Ce3NiSi3 (Imm2) was studied in r2SCAN, where its intraband plasma frequency equals 1.39 eV, its rms band velocity at the Fermi level equals 1.24 ×10⁵ m/s, its ρλ equals 38.2 ×10⁻¹⁶ Ω m², its minimum plasma energy ħω_p equals 0.78 eV, its largest principal value of ωp equals 1.69 eV and its ρ × λ (best axis) equals 25.2 ×10⁻¹⁶ Ω m².
Within r2SCAN, orthorhombic TaIr2 (Cmmm, No. 65) is found to have an intraband plasma frequency of 3.71 eV, an rms band velocity at the Fermi level of 4.35 ×10⁵ m/s, a ρλ of 17.3 ×10⁻¹⁶ Ω m², a minimum plasma energy ħω_p of 2.66 eV, a largest principal value of ωp of 4.47 eV and a ρ × λ (best axis) of 12.0 ×10⁻¹⁶ Ω m².
tetragonal SrCd2Ge2 (I4/mmm, No. 139) was studied in r2SCAN, where its intraband plasma frequency equals 3.83 eV, its rms band velocity at the Fermi level equals 5.63 ×10⁵ m/s, its ρλ equals 21.3 ×10⁻¹⁶ Ω m², its minimum plasma energy ħω_p equals 3.62 eV, its largest principal value of ωp equals 4.23 eV and its ρ × λ (best axis) equals 15.2 ×10⁻¹⁶ Ω m².
Within r2SCAN, orthorhombic IrPd2Zn8 (Immm, No. 71) is found to have an intraband plasma frequency of 5.45 eV, an rms band velocity at the Fermi level of 7.36 ×10⁵ m/s, a ρλ of 13.1 ×10⁻¹⁶ Ω m², a minimum plasma energy ħω_p of 4.49 eV, a largest principal value of ωp of 6.14 eV and a ρ × λ (best axis) of 11.1 ×10⁻¹⁶ Ω m².
tetragonal NbVIr2 (P4/mmm, No. 123) was studied in r2SCAN, where its intraband plasma frequency equals 4.85 eV, its rms band velocity at the Fermi level equals 5.00 ×10⁵ m/s, its ρλ equals 11.6 ×10⁻¹⁶ Ω m², its minimum plasma energy ħω_p equals 3.28 eV, its largest principal value of ωp equals 5.47 eV and its ρ × λ (best axis) equals 9.19 ×10⁻¹⁶ Ω m².
tetragonal Hf2RuGa2 (P4/mbm, No. 127) was studied in r2SCAN, where its intraband plasma frequency equals 2.49 eV, its rms band velocity at the Fermi level equals 3.36 ×10⁵ m/s, its ρλ equals 30.5 ×10⁻¹⁶ Ω m², its minimum plasma energy ħω_p equals 1.74 eV, its largest principal value of ωp equals 3.53 eV and its ρ × λ (best axis) equals 17.3 ×10⁻¹⁶ Ω m².
Within r2SCAN+rVV10, monoclinic CoTiSe4 (P2/m, No. 10) is found to have an intraband plasma frequency of 2.67 eV, an rms band velocity at the Fermi level of 3.50 ×10⁵ m/s, a ρλ of 26.2 ×10⁻¹⁶ Ω m², a minimum plasma energy ħω_p of 1.04 eV, a largest principal value of ωp of 3.78 eV and a ρ × λ (best axis) of 14.7 ×10⁻¹⁶ Ω m².
monoclinic Y4GaPS2 (P2/m, No. 10) was studied in r2SCAN, where its intraband plasma frequency equals 2.57 eV, its rms band velocity at the Fermi level equals 5.40 ×10⁵ m/s, its ρλ equals 41.1 ×10⁻¹⁶ Ω m², its minimum plasma energy ħω_p equals 2.50 eV, its largest principal value of ωp equals 2.71 eV and its ρ × λ (best axis) equals 39.1 ×10⁻¹⁶ Ω m².
Within r2SCAN+rVV10, tetragonal BaRhB (P4/nmm, No. 129) is found to have an intraband plasma frequency of 1.35 eV, an rms band velocity at the Fermi level of 2.66 ×10⁵ m/s, a ρλ of 79.0 ×10⁻¹⁶ Ω m², a minimum plasma energy ħω_p of 0.92 eV, a largest principal value of ωp of 1.52 eV and a ρ × λ (best axis) of 66.4 ×10⁻¹⁶ Ω m².
Within r2SCAN, Ba2Ag3InGe4 (P-4m2) is found to have an intraband plasma frequency of 3.87 eV, an rms band velocity at the Fermi level of 6.24 ×10⁵ m/s, a ρλ of 21.9 ×10⁻¹⁶ Ω m², a minimum plasma energy ħω_p of 2.20 eV, a largest principal value of ωp of 4.47 eV and a ρ × λ (best axis) of 16.9 ×10⁻¹⁶ Ω m².
Within r2SCAN, orthorhombic Ni5In3Sn2 (Cmcm, No. 63) is found to have an intraband plasma frequency of 4.33 eV, an rms band velocity at the Fermi level of 5.39 ×10⁵ m/s, a ρλ of 14.9 ×10⁻¹⁶ Ω m², a minimum plasma energy ħω_p of 3.40 eV, a largest principal value of ωp of 5.62 eV and a ρ × λ (best axis) of 9.78 ×10⁻¹⁶ Ω m².
hexagonal Sc2NiAl3 (P63/mmc, No. 194) was studied in r2SCAN, where its intraband plasma frequency equals 2.74 eV, its rms band velocity at the Fermi level equals 2.64 ×10⁵ m/s, its ρλ equals 19.1 ×10⁻¹⁶ Ω m², its minimum plasma energy ħω_p equals 2.45 eV, its largest principal value of ωp equals 3.25 eV and its ρ × λ (best axis) equals 13.3 ×10⁻¹⁶ Ω m².
Within r2SCAN, tetragonal Pd7SnSb2As2 (I4/mmm, No. 139) is found to have an intraband plasma frequency of 4.32 eV, an rms band velocity at the Fermi level of 7.25 ×10⁵ m/s, a ρλ of 20.5 ×10⁻¹⁶ Ω m², a minimum plasma energy ħω_p of 1.15 eV, a largest principal value of ωp of 5.23 eV and a ρ × λ (best axis) of 14.2 ×10⁻¹⁶ Ω m².
Within r2SCAN, orthorhombic Y6InAl5 (Immm, No. 71) is found to have an intraband plasma frequency of 3.54 eV, an rms band velocity at the Fermi level of 5.75 ×10⁵ m/s, a ρλ of 25.1 ×10⁻¹⁶ Ω m², a minimum plasma energy ħω_p of 3.40 eV, a largest principal value of ωp of 3.62 eV and a ρ × λ (best axis) of 24.1 ×10⁻¹⁶ Ω m².